Crystal & Symmetry & Theory & Volume of the unit cell (hexagonal axes) [Å³] & Number of formula units Z \\
\hline
sodium bismuth disulfide & R-3m, No. 166 & PBE+D3(BJ) & 278.2 & 3 \\